[DFT-PBEsol] SrGaAl2As (P3m1, trigonal): unit-cell volume (Z = 1) = 116.0 Å³, volume per atom = 23.20 Å³
[DFT (r2SCAN)] Au2Pb (Fd-3m): unit-cell volume (Z = 8) = 521.1 Å³, volume per atom = 21.71 Å³
[BLYP] NbPt2 (Immm, orthorhombic): unit-cell volume (6 atoms) = 102.5 Å³
[DFT (r2SCAN)] Y3SbBi2 (P-3m1): unit-cell volume (6 atoms) = 186.1 Å³, volume per atom = 31.02 Å³
[DFT-PBEsol] TiMoNi4 (C2/m, monoclinic): unit-cell volume = 142.4 Å³, number of atoms in the cell = 12
[optB86b-vdW] indium(I) bromide (InBr) (Cmcm, orthorhombic): unit-cell volume = 253.8 Å³, number of atoms in the cell = 8, volume per atom = 31.73 Å³
[DFT (r2SCAN)] PdNi2Sn (P4/mmm, tetragonal): unit-cell volume (Z = 1) = 55.02 Å³
[DFT (r2SCAN)] WGeSi (C2/m, monoclinic): unit-cell volume = 170.6 Å³, number of formula units Z = 4
[PET-OMat-S (machine-learned potential)] TaGeBi (P4/nmm): unit-cell volume (Z = 2) = 124.8 Å³, volume per atom = 20.80 Å³
[MACE-MPA-0 (machine-learned potential)] CaCdHf2O6 (Imm2, orthorhombic): unit-cell volume (Z = 2) = 260.4 Å³
[r²SCAN+rVV10] CH3ON5 (Cc, monoclinic): unit-cell volume (40 atoms) = 371.6 Å³
[MACE-MPA-0 (machine-learned potential)] Pt3PdNi4 (P4mm, tetragonal): unit-cell volume = 107.1 Å³, number of formula units Z = 1, volume per atom = 13.39 Å³
[r²SCAN+rVV10] Ba3SnP3 (P21/c, monoclinic): unit-cell volume = 880.6 Å³, number of formula units Z = 4
[CHGNet 0.3.0 (machine-learned potential)] Zr3Mn8Si (P3m1): unit-cell volume (Z = 1) = 164.2 Å³, volume per atom = 13.69 Å³
[rVV10] SnGe3Se3Te (Pm): unit-cell volume = 218.1 Å³, number of atoms in the cell = 8
[hybrid DFT (HSE06)] TaMo4 (P-1, triclinic): unit-cell volume (5 atoms) = 79.27 Å³
[HSE12s] Ta5Se4 (I4/m, tetragonal): unit-cell volume (18 atoms) = 329.4 Å³
[DFT (r2SCAN)] Cu2ZnZrSe4 (I-4, tetragonal): unit-cell volume (16 atoms) = 369.5 Å³
[DFT (r2SCAN)] CaMn3O4 (Pmn21, orthorhombic): unit-cell volume = 221.9 Å³, number of atoms in the cell = 16
[DFT (r2SCAN)] CsInH4 (P4/mmm, tetragonal): unit-cell volume (Z = 1) = 97.44 Å³, volume per atom = 16.24 Å³
[PET-OMAD-S (machine-learned potential)] Ta4Mo (I4/m, tetragonal): unit-cell volume = 171.5 Å³, number of formula units Z = 2
[DFT (r2SCAN)] Rb2KYF6 (R3, rhombohedral): unit-cell volume (hexagonal axes, Z = 3) = 630.6 Å³
[PET-MAD-S 1.6 (machine-learned potential)] InAl3N2AsP (Pm, monoclinic): unit-cell volume = 133.8 Å³, number of formula units Z = 1
[rVV10] Ba2GdInSe5 (Cmc21): unit-cell volume = 1113 Å³, number of formula units Z = 4, volume per atom = 30.91 Å³